{"compound": "monoclinic Si4GeSn3", "space_group": "P2, #3", "method": "revTPSS", "unit cell volume [Å³]": 204.4, "number of formula units Z": 1}
{"compound": "tetragonal strontium thioaluminate", "space_group": "I422, #97", "method": "WC", "unit cell volume (14 atoms) [Å³]": 318.5, "volume per atom [Å³]": 22.75}
{"compound": "triclinic HgZnAgI5", "space_group": "P1, #1", "method": "DFT (r2SCAN)", "unit cell volume (8 atoms) [Å³]": 333.8, "volume per atom [Å³]": 41.73}
{"compound": "rhombohedral Y3Ga4N7", "space_group": "R3m, #160", "method": "hybrid DFT (HSE06)", "unit cell volume (hexagonal axes) [Å³]": 594.2, "number of formula units Z": 3}
{"compound": "trigonal Zn3Hg3TeS2Se3", "space_group": "P31m, #157", "method": "Stillinger-Weber (force field)", "unit cell volume (12 atoms) [Å³]": 302.8}
{"compound": "cubic CdAc2Te4", "space_group": "Fd-3m, #227", "method": "r²SCAN+rVV10", "unit cell volume [Å³]": 2338, "number of formula units Z": 8}
{"compound": "C11b tungsten disilicide", "method": "PBE+D3", "unit cell volume [Å³]": 79.50, "number of formula units Z": 2}
{"compound": "NiMnN2", "space_group": "R-3m", "method": "DFT (r2SCAN)", "unit cell volume (hexagonal axes) [Å³]": 104.4, "number of formula units Z": 3}
{"compound": "rhombohedral Mn2NaTe4", "space_group": "R-3m, #166", "method": "r²SCAN+rVV10", "unit cell volume (hexagonal axes) [Å³]": 549.8, "number of formula units Z": 3}
{"compound": "tetragonal Al2ZrGe", "space_group": "I4/mmm, #139", "method": "rev-vdW-DF2", "unit cell volume [Å³]": 139.7, "number of atoms in the cell": 8, "volume per atom [Å³]": 17.47}
{"compound": "Fe4Ni3", "space_group": "I4/mmm", "method": "DFT (r2SCAN)", "unit cell volume [Å³]": 157.6, "number of atoms in the cell": 14}
{"compound": "orthorhombic Au3Nb2", "space_group": "Immm, #71", "method": "DFT (r2SCAN)", "unit cell volume [Å³]": 173.8, "number of formula units Z": 2}
{"compound": "titanium nitride", "method": "DFT-PBE", "unit cell volume [Å³]": 76.97, "number of atoms in the cell": 8}
{"compound": "hexagonal close-packed rhenium", "method": "DFT-PBE", "unit cell volume (2 atoms) [Å³]": 29.66}
{"compound": "orthorhombic silver nitrate", "space_group": "P212121, #19", "method": "HSE06+D3", "unit cell volume (Z = 4) [Å³]": 267.8}
{"compound": "Tl2AgBr2Cl2", "space_group": "Pmm2", "method": "r²SCAN+rVV10", "unit cell volume [Å³]": 223.3, "number of formula units Z": 1}
{"compound": "rhombohedral Au12Ag5Ba2", "space_group": "R-3m, #166", "method": "DFT (r2SCAN)", "unit cell volume (hexagonal axes) [Å³]": 1163, "number of atoms in the cell": 57, "volume per atom [Å³]": 20.40}
{"compound": "cubic niobium", "space_group": "Fd-3m, #227", "method": "BLYP", "unit cell volume [Å³]": 472.1, "number of atoms in the cell": 24}
{"compound": "monoclinic Al2GaIn7P6As4", "space_group": "C2, #5", "method": "DFT-PBEsol", "remark": "doubtful: it relaxed to a cell whose proportions differ from the given one's by over 8%", "unit cell volume [Å³]": 993.3, "number of formula units Z": 2}
{"compound": "monoclinic Be2PbSnSeTe3", "space_group": "Pm, #6", "method": "DFT-PBEsol", "unit cell volume [Å³]": 214.5, "number of formula units Z": 1}
{"compound": "tetragonal FeMnZrSi2", "space_group": "I-4m2, #119", "method": "DFT (r2SCAN)", "unit cell volume (Z = 2) [Å³]": 143.9}
{"compound": "Be2Si2P3As", "space_group": "C2", "method": "DFT (LDA)", "unit cell volume [Å³]": 266.6, "number of formula units Z": 2}
{"compound": "B2 MnAu", "space_group": "Pm-3m, #221", "method": "DFT (r2SCAN)", "remark": "not the ground state", "unit cell volume [Å³]": 33.14, "number of formula units Z": 1}
{"compound": "rhombohedral NiB8", "space_group": "R-3m, #166", "method": "DFT (r2SCAN)", "unit cell volume (hexagonal axes, 27 atoms) [Å³]": 186.0}